Computed values

[r²SCAN] Ra2Pb (Fm-3m), (111) surface: E_vac − E_F = 1.98 eV
[r²SCAN] Mg₂Ti₆C₇ (Fm3̄m, no. 225): enthalpy of formation = -0.26 eV/atom
[HSE06 + SOC] PdS₂ (C2/m, no. 12): Seebeck coefficient α (undoped, direction of maximum σ, T = 600 K) = -100 uV/K, Seebeck coefficient α (undoped, direction of maximum σ, T = 900 K) = -95 uV/K, thermopower S at 600 K (undoped, direction of second-highest electrical conductivity) = -496 uV/K, thermopower S at 900 K (undoped, direction of second-highest electrical conductivity) = -383 uV/K, zero-doping Seebeck coefficient at 600 K in the third most conductive principal direction = 469 uV/K, zero-doping Seebeck coefficient at 900 K in the third most conductive principal direction = 380 uV/K
[HSE06] Pd₂InBi (P4/mmm, no. 123): computed fundamental gap including spin–orbit effects = 0.00 eV
[HSE06] FeTaO₄ (I4̄m2, no. 119), -3.6% (001) biaxial strain, out-of-plane dimension fixed (remark: doubtful: the result may have an error that comes from the set-up or the analysis): maximum local spin moment = 4.057 μ_B; vs measured: unstrained FeTaO4 (P42/mnm): ordered moment = 2.96 μB (for Fe, 77 K)
[r2SCAN+rVV10] C14H13AgF6N5P (P-1): density of states effective mass of holes = 9.0 m0, N_V (300 K) = 6.7e+20 cm^-3, energy spacing of the two uppermost valence bands = 0.09 eV
[r²SCAN] Hf₂Ni₃PdAl₂ (P4̄m2, no. 115): Bader volume averaged over Hf sites = 12.8 Å^3, Bader volume averaged over Ni sites = 16.7 Å^3, Bader volume averaged over Pd sites = 21.2 Å^3, Bader volume averaged over Al sites = 9.2 Å^3
[HSE06] Ca₂PaN₃ (C2/c, no. 15): computed band gap = 2.57 eV
[HSE06] ZnCrF6 (R-3): magnitude of the largest Cr magnetic moment within atomic spheres = 1.64 μ_B
[a dielectric-dependent hybrid + SOC] K0.5Na0.5NbO3/CaZrO3 on KTa0.25Nb0.75O3(001): valence band step from CaZrO₃ to K₀.₅Na₀.₅NbO₃ = 0.494 eV, computed energy gap of K₀.₅Na₀.₅NbO₃ = 2.956 eV, computed energy gap of CaZrO₃ = 6.174 eV
[r2SCAN+rVV10] Nb3SI7 (P21/c): Nb–S nearest-neighbor distance = 2.41 angstrom, Nb–I nearest-neighbor distance = 2.82 angstrom
[r²SCAN] SrMgAg, (100)-oriented film, film thickness ~9 Å, plane indexed on the ordered lattice, Cd replacing the outermost Ag atoms: average DOS within approximately ±0.2 eV of the Fermi level = 0.742 states/eV per atom
[r²SCAN] MnNiAs₆ (C2/m, no. 12): atomic volume = 18.6 Å3/atom
[GGA-PBEsol] SnGe₁₁ (C222, no. 21), biaxially strained by -1% in the (010) plane: average DOS within approximately ±0.4 eV of the Fermi level = 0.049 states/eV per atom, E_strained − E_unstrained = 1.823 meV atom⁻¹, average in-plane stress (σ_xx + σ_yy)/2 (tensile > 0) = -1.198 GPa
[LDA] MgSc3C (Pm-3m): atomic volume = 18.4 Å3/atom
[r²SCAN] K₂Tc₃S₆ (C2/c, no. 15): bulk-to-shear modulus ratio = 1.82, longitudinal speed of sound = 4.12 km s⁻¹, v_t = 2.32 km s⁻¹, average sound velocity = 2.58 km s⁻¹, Debye temperature (Θ_D) = 275 K, minimum lattice thermal conductivity = 0.62 W m-1 K-1
[r²SCAN] Pd2Se3 (C2/m): width of the photon-energy range with hyperbolic dispersion = 0.00 eV, avg. Im ε_inter for λ from 800 to 2500 nm = 36
[vdW-DF2] MnIr₃ (Cmcm, no. 63) (remark: doubtful: it includes the strain energy of another functional's geometry): enthalpy of formation = 0.03 eV/atom
[r²SCAN] CsBiSSe (R3m, no. 160), biaxially strained by -0.8% in the (0001) plane: E_strained − E_unstrained = 0.869 meV atom⁻¹, average in-plane stress (σ_xx + σ_yy)/2 (tensile > 0) = -0.543 GPa
[GGA-PBEsol] Cs₂RbSbF₆ (I4/m, no. 87): computed band gap = 3.99 eV
[HSE06] TaFeRh₂ (P4/mmm, no. 123) (remark: doubtful): bulk modulus B_0 = 237 GPa
[HSE06] KNiAsF₆ (P3, no. 143): computed band gap = 5.53 eV
[r²SCAN] MgZrS₃ (P2₁/m, no. 11): Zr 4d orbital occupancy per atom = 2.6, S 3p orbital occupancy per atom = 4.9, centre of gravity of the occupied S 3p states with respect to the top of the valence band = -2.12 eV
[GGA-PBEsol] PdAu₂ (C2/m, no. 12): atomic volume = 16.1 Å3/atom